First-principles data

r2SCAN+rVV10 run on monoclinic V2MgSe4 in C2/m finished: unit-cell volume (14 atoms) = 286.6 Å³
DFT (PBE) run on rhombohedral Pb5Sn2Si in R3m finished: conventional cell volume (hexagonal axes, Z = 3) = 934.2 Å³, volume per atom = 38.92 Å³
r2SCAN meta-GGA run on orthorhombic SnInAgS4 in Imma finished: unit-cell volume = 634.2 Å³, number of atoms in the cell = 28
DFT (PBEsol) run on L12 Au3Ni in Pm-3m (remark: doubtful) finished: conventional cell volume (Z = 1) = 61.59 Å³